According to r2SCAN+rVV10, a TiAl(101) coating on TiAl-ended Ti<sub>3</sub>AlC(111) has a separation work of 4.16 J m⁻², a work of adhesion (lesser of the work of separation and twice the metal surface energy) of 4.09 J m⁻², a wetting angle θ of 0 deg and an interface spacing of 2.28 angstrom. At the r2SCAN+rVV10 level, a film of MnIr(112) on YP(100) shows an ideal work of separation (W<sub>sep</sub>) of 2.81 J m⁻², a shortest interatomic distance across the interface of 2.28 angstrom and a contact potential difference Φ(MnIr) − Φ(YP) of 0.31 eV. At the r2SCAN+rVV10 level, Fm-3m ZrO2(110) on F-43m InAs(110) shows an ideal work of separation (W<sub>sep</sub>) of 0.860 J m⁻², a shortest interatomic distance across the interface of 2.07 angstrom and an interface dipole of -1.57 eV. According to r2SCAN+rVV10, a film of TiRu(110) on cubic ZrO<sub>2</sub>(111) (remark: this method failed a lab check: work of separation) has an ideal work of separation (W<sub>sep</sub>) of 2.21 J m⁻².